Calculated properties

crystal; space group; functional; remark; result
VPt₄; I4/m, No. 87; PBEsol; -; "volume of the conventional unit cell (Z = 2) 145.3 Å³; volume per atom 14.53 Å³"
PbSnSeTe; R3m, No. 160; PET-OMat-S (machine-learned potential); -; "unit-cell volume (hexagonal axes) 379.1 Å³; number of atoms in the cell 12; volume per atom 31.59 Å³"
LaCdIn₂Al₄; P4/mmm, No. 123; MS2; -; "unit cell volume 183.7 Å³; number of atoms in the cell 8; volume per atom 22.96 Å³"
EuSb₂O₄I; P4/mmm, No. 123; MACE-MPA-0 (machine-learned potential); -; "unit cell volume 145.9 Å³; number of atoms in the cell 8"
AlB₃N₃As; Pm, No. 6; SevenNet-l3i5 (machine-learned potential); -; unit cell volume (8 atoms) 84.84 Å³
Fe₂Ga₂Ge₃; P-4m2, No. 115; r2SCAN; -; "unit-cell volume 1374 Å³; number of formula units Z 11"
GdInAl₃; I4mm, No. 107; PBEsol; not the ground state; cell volume (10 atoms) 211.3 Å³
CuZn₂AlS₄; I-4, No. 82; r2SCAN+rVV10; -; volume of the unit cell (Z = 2) 300.0 Å³